compound & symmetry & theory & ⟨v_F²⟩^(1/2) [×10⁶ m/s] & logarithmic average phonon frequency ω$_{log}$ [meV] & ħω̄_2 [meV] & product λ⟨ω²⟩ of electron-phonon coupling strength and mean-square phonon energy [meV²] & λ-weighted median phonon energy [meV] & ħω_max [meV] \\
\hline
LaPd6Si4 & P-6m2 & r²SCAN & 0.47 & 16 & 22 & 170 & 15 & 42 \\
Li2PdGa & F-43m & r²SCAN & 0.94 & 14 & 22 & 220 & 13 & 54 \\
intermetallic Sr$_{3}$Mg$_{3}$In$_{8}$ & #71 & r²SCAN & 0.65 & 9.6 & 13 & 61 & 9.5 & 28 \\